Simulation summary

r2SCAN meta-GGA gives rhombohedral Mg2Cd3S4Se in R3m a minimum optical phonon frequency ω_min at the Γ point (imaginary modes negative) of 28.31 cm⁻¹. r2SCAN meta-GGA gives orthorhombic La2Pd3Ge in Fmmm an interband ε2 at 3 eV of 11 and an interband ε2 at 5 eV of 7.0. r2SCAN and r2SCAN+rVV10 predicts that C8H16Ba2O14 in P-1 has a largest ωLO among the polar modes of 3599 cm⁻¹. r2SCAN meta-GGA predicts that cubic ScMgIrCu in F-43m has a Drude plasma frequency of 5.58 eV, a Fermi velocity vF (rms) of 6.10 ×10⁵ m/s and a resistivity–mean free path product (ρλ) of 10.5 ×10⁻¹⁶ Ω m². HSE06 hybrid DFT gives Cs2Mg2Be3F12 in P213 a calculated Eg of 9.94 eV. r2SCAN meta-GGA gives orthorhombic MgHg3S2Te2 in Amm2 a minimum optical phonon frequency ω_min at the Γ point (imaginary modes negative) of 12.01 cm⁻¹. r2SCAN meta-GGA predicts that monoclinic Na2VS2F in C2/m (+3.38% shear strain between [010] and [100]) has a largest on-site spin moment of 1.663 μ_B. r2SCAN with HSE06 band edges gives a Mo3Si contact to ZnTe(110) (remark: this method failed a lab check: a barrier's change between two contacts on one III–V crystal; this method failed a lab check: a barrier's change between two nitrides or other such compounds on Si or Ge) an n-type Schottky barrier height of 0.98 eV and a p-type Schottky barrier height of 0.97 eV. r2SCAN meta-GGA predicts that the random-alloy phase of AuAlGa in Fm-3m has a ΔH_mix of 5.8 meV/atom, a regular-solution interaction parameter of 0.035 eV per shared site, a density ρ of 8.87 g cm⁻³ and a relative volume of mixing ΔV_mix/V_Vegard of -0.9 %. r2SCAN with HSE06 band edges predicts that Mg on La's site in Ruddlesden-Popper SrLa2Al2O7 in I4/mmm (remark: further charges may be stable) has a FWHM at room temperature of the luminescence from electron capture by a centre of charge 0 of 0.61 eV. r2SCAN meta-GGA gives the (010) surface of Sr2PtHfO6 in P21/c (ending in 2 O over Sr2PtHfO2) a calculated band gap at the surface of 0.75 eV. DFT-LDA predicts that a cubic Mg2AuAg(110) slab in Fm-3m (9.2 Å film) has a vacuum work function of 4.36 eV.